Calculated properties

r2SCAN+rVV10 run on amorphous Ti67Nb25Si8 oxide (remark: a learned potential made the glass; this method failed its lab check; its conductivities tend to be low) finished: Allen-Feldman thermal conductivity at 300 K = 1.02 W/(m K), thermal diffusivity at 300 K = 0.419 mm²/s
r2SCAN+rVV10 run on K2CeCuCl8 (space group P-1) finished: nearest neighbours (Cu–Cl) = 2.21 Å, nearest neighbours (Ce–Cl) = 2.59 Å, nearest neighbours (K–Cl) = 3.05 Å
r2SCAN run on Cs3GdSb2O6 (space group P-3m1) finished: quadrupole coupling size (Sb) = 380 MHz, highest NQR line (Sb) = 114 MHz, field gradient Vzz (O) = 8.28 ×10²¹ V/m², field gradient's asymmetry (O) = 0.01, quadrupole coupling size (O) = 5.13 MHz, highest NQR line (O) = 1.54 MHz
r2SCAN+rVV10 with HSE06 band edges run on magnesium antimonide (Mg3Sb2) (space group P-3m1), Tm(Mg), site 1a at 0 0 0, in the growth that favours it most finished: formation energy with Fermi level at valence band top (charge +1) = -0.31 eV, formation energy with Fermi level at valence band top (charge 0) = 0.28 eV
r2SCAN run on Hf2Ru3Ir3 (space group Pmmm) finished: absorption of a small sphere in water (400 to 700 nm) = 15 μm²/μm³, absorption of a small sphere in water (700 to 1350 nm) = 3.4 μm²/μm³
HISS run on (010)-oriented ScCoP surface (space group Pnma), 3.7 Å film finished: theoretical band gap = 0.79 eV
r2SCAN shifted to the HSE06 gap with spin–orbit coupling run on Na2Pb3ThSe6 (space group C2/m) finished: refractive index at 589 nm (along b) = 3.47, refractive index at 589 nm (along a) = 3.49, refractive index at 589 nm (perpendicular to the ab plane) = 3.62
r2SCAN+rVV10 run on orthorhombic RuB2(100) on top of tetragonal PdHg(101) finished: work of separation = 2.49 J/m², shortest distance across = 2.16 Å, contact potential = 0.416 eV
r2SCAN run on Li3Tl(NO3)4 (space group R32) finished: hole mass (in the ab plane) = 5.5 m_e, hole mass (along c) = 25 m_e
r2SCAN run on PtSi(001)/Si(001) interface with Ti substituted for Pt, 0.84×10¹⁴ per cm² (remark: an idealized interface; this method failed its lab check) finished: segregation energy (from the interior of PtSi) = -0.90 eV
r2SCAN run on ZnGeAsP (space group R3m) finished: absorption of a small sphere in water (400 to 700 nm) = 5.5 μm²/μm³, absorption of a small sphere in water (700 to 1350 nm) = 2.1 μm²/μm³
r2SCAN run on PbZnO2 (space group Pmn2_1) finished: r2SCAN gap without the coupling = 2.75 eV